Q: What does r²SCAN+U give for monoclinic Sr2Fe(BO3)2 [C2/m, #12]?
A: The theoretical Eg is 3.04 eV.

Task: estimate the r²SCAN result for monoclinic lithium metavanadate [P21/c, #14].
Answer: heat of formation -2.53 eV per atom

Q: What does PBEsol+DMFT give for tetragonal MnAu4In3 [I4/mmm, #139]?
A: The largest paramagnetic-state d-shell local moment at long times is 3.778 μB and the max. instantaneous d moment is 3.865 μB.

Task: estimate the HSE03 result for tetragonal LiAuAl2Se4 [I-42m, #121] (remark: doubtful).
Answer: harmonic average of the effective mass of holes over crystal directions 0.836 m_0

Q: What does r²SCAN give for orthorhombic LaZn3As3 [Pnma, #62]?
A: The formation energy relative to the convex hull is 0.0 meV atom⁻¹, the cohesive energy per atom is 3.14 eV per atom and the crystal density is 6.22 g/cm3.

Q: What does r²SCAN+rVV10 with HSE06 band edges give for Bi2In4S9(101) covered by ZrGe(001) (remark: this method failed a lab check: a barrier's change between two metals on one substrate)?
A: The Schottky barrier Φp is 1.95 eV.

Task: estimate the r²SCAN+rVV10 result for amorphous Si88H12 at 2.167 g/cm³ (remark: a learned potential made the glass; this method failed its lab check; its conductivities tend to be low).
Answer: Allen-Feldman thermal conductivity at room temperature 0.638 W m⁻¹ K⁻¹ and Dth at room temperature 0.386 mm²/s

Q: What does r²SCAN + spin-orbit coupling give for hole-type charge carriers in hexagonal silicon pyrophosphate [P63/m, #176]?
A: The thermoelectric power at 900 K and a carrier density of 1e+18 cm⁻³ is 835 uV/K, the thermoelectric power at 900 K and a carrier density of 1e+19 cm⁻³ is 636 uV/K, the thermoelectric power at 900 K and a carrier density of 1e+20 cm⁻³ is 438 uV/K and the thermoelectric power at 900 K and a carrier density of 1e+21 cm⁻³ is 240 uV/K.

Q: What does r²SCAN give for rhombohedral La3Pt8Ga [R3m, #160]?
A: The real part ε1 of the complex permittivity for 633 nm light is 7.7 and the ε2 at 633 nm is 23.

Q: What does WC give for the (10-11) facet of hexagonal Au3Ag2Sn3 [P63/mcm, #193] (11.2-Å-thick slab)?
A: The WF is 4.33 eV.

Q: What does PBEsol give for orthorhombic gallium monoxide [Immm, #71]?
A: The heat of formation is -1.59 eV per atom.

Task: estimate the r²SCAN result for trigonal RbIrIO6 [P312, #149].
Answer: valence band effective density of states Nv at room temperature 1e+20 cm^-3, splitting between the top valence band and the next same-spin band 0.45 eV and splitting between the highest spin-up and highest spin-down valence states 0.22 eV

Q: What does r²SCAN give for Zr6In2ON [I4/mmm]?
A: The R(450 nm) is 57 %, the R(550 nm) is 54 %, the R(633 nm) is 47 % and the R(650 nm) is 45 %.

Task: estimate the r²SCAN result for Ag4Te3S8 [R-3m].
Answer: N(EF) including spin-orbit coupling 0.15 per eV per atom

Task: estimate the r²SCAN result for rhombohedral Ni3Pd4Cu [R-3m, #166].
Answer: magnetization M 0.43 μ_B/atom

Q: What does PET-OMAD-S (machine-learned potential) give for ZnS [R3m] (+3% biaxial strain in the (0001) plane)?
A: The min. optical phonon freq. at Γ (imag. as negative) is 57.39 cm^-1.